Simulation summary

C₂₂H₂₄CoN₄O₈ (P1̄, triclinic) by r²SCAN+rVV10 -> minimum H–O interatomic distance 0.97 Å, minimum H–C interatomic distance 1.08 Å, minimum C–O interatomic distance 1.25 Å, minimum N–C interatomic distance 1.31 Å, minimum N–Co interatomic distance 2.10 Å
ZnV2O4 (Fd-3m) by r²SCAN -> crystal density 5.26 g/cm^3, energy relative to competing phases -38 meV atom⁻¹, atomisation energy per atom 5.57 eV/atom; vs experiment: density 5.16 g/cm³ (spinel, X-ray density)
ZrMn4Pt15 (P4/mmm) by r²SCAN -> ΔEf -0.64 eV/atom
Na2IrTeO6 (R3) by HSE06 -> highest Ir on-site moment magnitude within atom-centered spheres 0.49 Bohr magnetons, highest O on-site moment magnitude within atom-centered spheres 0.12 Bohr magnetons